First-principles data

formula	symmetry	functional	remark	result
CdCuO6Se2	P2_1/c	r²SCAN	-	magnetic moment 0.00 μB/atom
Ca3Ag2F8	P2/m	r²SCAN	has imaginary modes	most imaginary phonon frequency -18 cm-1; highest phonon frequency 454 cm-1; highest longitudinal phonon frequency at gamma 454 cm-1